Compound & Symmetry & System & Method & Result \\
\hline
Sr$_{2}$TiO(PO$_{4}$)$_{2}$ & Cc & T/K = 300 & r2SCAN & size of cubic forces relative to harmonic forces in per cent for classical thermal motion 13; 100 × τ$_{4ph}$⁻¹/τ$_{total}$⁻¹ for heat-carrying modes 12; 100 × κ$_{C}$/(κ$_{P}$ + κ$_{C}$) 25 \\
MgS$_{2}$O$_{7}$ & P$\bar{1}$ & T/K = 300 & r2SCAN & size of cubic forces relative to harmonic forces in per cent for classical thermal motion 12 \\